First-principles data

According to r2SCAN+rVV10, amorphous Sb27As17Ge12Se44 (remark: a learned potential made the glass) has a vibrational entropy at 300 K of 5.10 k_B per atom and a zero point energy EZP of 24.6 meV atom⁻¹.